Calculated properties

Sr2PdAl(11-20) slab [R3m, rhombohedral], thickness t = 8.7 Å
functional: r2SCAN
workfunction: 2.93 eV

Cr3C2 [Pnma], (100) surface, ending in Cr over C
functional: r2SCAN
workfunction: 3.83 eV

Fe3Al [P63/mmc], (10-11) surface, 9.0 Å film
functional: LDA
workfunction: 4.03 eV

Zr2AlC [R-3m], (11-20) surface, 4.9 Å film
functional: r2SCAN
workfunction: 3.46 eV

CsCl-type LaIn(100) slab [Pm-3m, cubic], In-terminated, with La beneath
functional: r2SCAN
workfunction: 4.10 eV

Y2RuIrGa [Imm2], (011) surface, ending in half a plane of Ga over Ir
functional: r2SCAN
workfunction: 3.79 eV

SrLaAu3 [Cmcm], (010) surface
functional: PBEsol
workfunction: 2.72 eV

Ca3Pd15Ag2 [Cmmm], (601) surface
functional: r2SCAN
workfunction: 4.10 eV

Pd2Bi [P63/mmc], (10-12) surface
functional: r2SCAN+rVV10
workfunction: 4.35 eV

Sc3RhGa3Si2 [P-62m], (10-10) surface, 22.6 Å film
functional: PBEsol
workfunction: 3.57 eV

BaPb3(0001) slab [R-3m, rhombohedral], thickness t = 5.7 Å
functional: r2SCAN
workfunction: 2.62 eV

Ru5PdGa6 [Immm], (001) surface, 6.4 Å film
functional: PBEsol
workfunction: 4.84 eV